Simulation summary

Compound & Symmetry & Functional & Result \\
\hline
magnesium niobium nitride (Mg$_{2}$NbN$_{3}$) & No. 15 & DFT (r2SCAN) & bulk elastic modulus 155 GPa \\
LuFe4B & P6/mmm & DFT (PBEsol) & average phonon-limited current spin polarization 66 %; maximum spin polarization of the phonon-limited current over all directions 80 %; absolute value of the average spin polarisation of the phonon-limited current 66 %; smallest principal value of the phonon-limited resistivity tensor at 300 K 27.45 micro-ohm cm \\